{"compound": "Sc2ZrTiP4", "space_group": "P2/m", "method": "DFT-r2SCAN", "mean interband ε2 from 800 to 2500 nm": 12}
{"compound": "BaAg6Sn2", "space_group": "P4/mmm", "method": "DFT-r2SCAN", "mean interband ε2 from 800 to 2500 nm": 32}
{"compound": "Cu3Pd4Sb", "space_group": "Pmma", "method": "DFT-r2SCAN", "mean interband ε2 from 800 to 2500 nm": 39}
{"compound": "CaIr3Ge7", "space_group": "R-3c", "method": "DFT-r2SCAN", "mean interband ε2 from 800 to 2500 nm": 18}
{"compound": "Au3CuZn", "space_group": "C2/c", "method": "DFT-r2SCAN", "mean interband ε2 from 800 to 2500 nm": 22}
{"compound": "PdPt5Sb2", "space_group": "Pbam", "method": "DFT-r2SCAN", "mean interband ε2 from 800 to 2500 nm": 34}
{"compound": "Li2BaZn2Si2", "space_group": "R-3m", "method": "DFT-r2SCAN", "mean interband ε2 from 800 to 2500 nm": 10}
{"compound": "Cu6RhZn", "space_group": "P-6m2", "method": "DFT-r2SCAN", "mean interband ε2 from 800 to 2500 nm": 54}
{"compound": "Sr5Ca2Sn3N2", "space_group": "Cmmm", "method": "DFT-r2SCAN", "mean interband ε2 from 800 to 2500 nm": 7.5}
{"compound": "Pd6CuBi", "space_group": "P4/mmm", "method": "DFT-r2SCAN", "mean interband ε2 from 800 to 2500 nm": 52}
{"compound": "Ir2LaSn2", "space_group": "P4/nmm", "method": "DFT-r2SCAN", "mean interband ε2 from 800 to 2500 nm": 33}
{"compound": "Ga2Ta2W", "space_group": "P4/mbm", "method": "DFT-r2SCAN", "mean interband ε2 from 800 to 2500 nm": 46}
{"compound": "AuCa2Ge3", "space_group": "Fmmm", "method": "DFT-r2SCAN", "mean interband ε2 from 800 to 2500 nm": 21}
{"compound": "Co3Dy4Ga16", "space_group": "P4/mmm", "method": "DFT-r2SCAN", "mean interband ε2 from 800 to 2500 nm": 36}
{"compound": "Ni5Pt", "space_group": "P4/mmm", "method": "DFT-r2SCAN", "mean interband ε2 from 800 to 2500 nm": 37}
{"compound": "Cu2Zn15Zr2", "space_group": "R-3m", "method": "DFT-r2SCAN", "mean interband ε2 from 800 to 2500 nm": 42}
{"compound": "BaGa9Mn2", "space_group": "P6/mmm", "method": "DFT-r2SCAN", "mean interband ε2 from 800 to 2500 nm": 42}
{"compound": "AlGaHfZn", "space_group": "Pmmm", "method": "DFT-r2SCAN", "mean interband ε2 from 800 to 2500 nm": 12}
{"compound": "CoNiSi4Y2", "space_group": "Amm2", "method": "DFT-r2SCAN", "mean interband ε2 from 800 to 2500 nm": 23}
{"compound": "In2Pd9Pt", "space_group": "P4/mmm", "method": "DFT-r2SCAN", "mean interband ε2 from 800 to 2500 nm": 59}
{"compound": "Hf3S", "space_group": "Cmcm", "method": "DFT-r2SCAN", "mean interband ε2 from 800 to 2500 nm": 33}
{"compound": "AuCa2NZn", "space_group": "P2_1/m", "method": "DFT-r2SCAN", "mean interband ε2 from 800 to 2500 nm": 13}
{"compound": "BiScZr2", "space_group": "Cmcm", "method": "DFT-r2SCAN", "mean interband ε2 from 800 to 2500 nm": 29}
{"compound": "Ag4Au8Ga", "space_group": "Pmm2", "method": "DFT-r2SCAN", "mean interband ε2 from 800 to 2500 nm": 55}